First-principles data

Within r²SCAN, RuAl2 in I4/mmm is found to have a phonon entropy at 50 K of 2.1 J/(mol K), a phonon entropy at 100 K of 12.6 J/(mol K), a phonon entropy at 200 K of 40.8 J/(mol K), a phonon entropy at 298 K of 64.5 J/(mol K), a phonon entropy at 600 K of 112.5 J/(mol K) and a phonon entropy at 1000 K of 150.0 J/(mol K). Ag3Ga2AlSe6 in I-4 was studied in r²SCAN, where its phonon entropy at 50 K equals 91 J/(mol K), its phonon entropy at 100 K equals 204 J/(mol K), its phonon entropy at 200 K equals 370 J/(mol K), its phonon entropy at 298 K equals 479 J/(mol K), its phonon entropy at 600 K equals 683 J/(mol K) and its phonon entropy at 1000 K equals 834 J/(mol K). TaNSe in R-3m was studied in r2SCAN+rVV10, where its phonon entropy at 50 K equals 6.0 J/(mol K), its phonon entropy at 100 K equals 21.9 J/(mol K), its phonon entropy at 200 K equals 51.3 J/(mol K), its phonon entropy at 298 K equals 74.1 J/(mol K), its phonon entropy at 600 K equals 120.6 J/(mol K) and its phonon entropy at 1000 K equals 157.5 J/(mol K). Within r²SCAN, Sc4N2Se3 in C2/m is found to have a phonon entropy at 50 K of 18.0 J/(mol K), a phonon entropy at 100 K of 67.5 J/(mol K), a phonon entropy at 200 K of 162.0 J/(mol K), a phonon entropy at 298 K of 234.0 J/(mol K), a phonon entropy at 600 K of 377.1 J/(mol K) and a phonon entropy at 1000 K of 488.7 J/(mol K). Ca3FeN3 in P63/m was studied in r²SCAN, where its phonon entropy at 50 K equals 6.3 J/(mol K), its phonon entropy at 100 K equals 33.6 J/(mol K), its phonon entropy at 200 K equals 98.7 J/(mol K), its phonon entropy at 298 K equals 151.9 J/(mol K), its phonon entropy at 600 K equals 261.1 J/(mol K) and its phonon entropy at 1000 K equals 347.2 J/(mol K). La2MgPdO6 in P21/c was studied in r²SCAN, where its phonon entropy at 50 K equals 14 J/(mol K), its phonon entropy at 100 K equals 52 J/(mol K), its phonon entropy at 200 K equals 136 J/(mol K), its phonon entropy at 298 K equals 207 J/(mol K), its phonon entropy at 600 K equals 360 J/(mol K) and its phonon entropy at 1000 K equals 483 J/(mol K). Within r2SCAN+rVV10, C2H4O2N2 in P21/c is found to have a phonon entropy at 50 K of 11 J/(mol K), a phonon entropy at 100 K of 36 J/(mol K), a phonon entropy at 200 K of 80 J/(mol K), a phonon entropy at 298 K of 115 J/(mol K), a phonon entropy at 600 K of 203 J/(mol K) and a phonon entropy at 1000 K of 293 J/(mol K). C10H10Cl4MnN2 in C2/c was studied in r2SCAN+rVV10, where its phonon entropy at 50 K equals 43 J/(mol K), its phonon entropy at 100 K equals 122 J/(mol K), its phonon entropy at 200 K equals 254 J/(mol K), its phonon entropy at 298 K equals 356 J/(mol K), its phonon entropy at 600 K equals 610 J/(mol K) and its phonon entropy at 1000 K equals 861 J/(mol K).